DFT results

crystal & symmetry & functional & remark & result \\
\hline
wurtzite InAs & P6_3mc, no. 186 & PBE+D3 & - & volume of the unit cell 116.5 Å³; number of formula units Z 2; volume per atom 29.13 Å³ \\
ordered Ta0.5Nb0.5MoP2 & Pmm2, no. 25 & r2SCAN meta-GGA & - & unit-cell volume (8 atoms) 121.1 Å³; volume per atom 15.14 Å³ \\
Cu5 Te1 Y1 & P4/mmm, no. 123 & HISS & - & unit cell volume (7 atoms) 127.5 Å³ \\
S5 Se3 Sn1 Ta1 W2 & P3m1, no. 156 & PBE+D3(BJ) & doubtful: the k-mesh, or the interpolation on it, may be too coarse & volume of the conventional unit cell (12 atoms) 237.4 Å³; volume per atom 19.79 Å³ \\
Rb2NaVO4 & P21/m & PBE+U & - & unit cell volume 300.5 Å³; number of formula units Z 2 \\
Be1 Cd2 S2 Se1 & Imm2, no. 44 & r2SCAN meta-GGA & - & volume of the conventional unit cell 267.3 Å³; number of formula units Z 2 \\
Bi3 Gd5 & P6_3/mcm, no. 193 & r2SCAN+rVV10 & - & volume of the unit cell (Z = 2) 475.0 Å³ \\
Al2 Mg1 Se4 & I-42m, no. 121 & DFT-LDA & - & conventional cell volume 338.9 Å³; number of atoms in the cell 14; volume per atom 24.21 Å³ \\